Ti3MgN4 in #12 | DFT-r2SCAN | total magnetic moment per formula unit 0.00 μB
Ag3RhLu5La in #99 | DFT-r2SCAN | total magnetic moment per formula unit 0.00 μB
RuU2C2 in #139 | DFT-PBEsol | total magnetic moment per formula unit 0.40 μB
Ba8RhCu2 in C2/m | r2SCAN+rVV10 | total magnetic moment per formula unit 0.9 μB
PdNaK in #194 | DFT-r2SCAN | total magnetic moment per formula unit 0.00 μB
Ru3Sr2O8 in #12 | DFT-HSE06 (remark: other calculations of this phase find no net moment) | total magnetic moment per formula unit 6.00 μB
Ag2TeS3 in Cc | r2SCAN+rVV10 | total magnetic moment per formula unit 0.00 μB
CdGeN2 in #29 | DFT-r2SCAN | total magnetic moment per formula unit 0.00 μB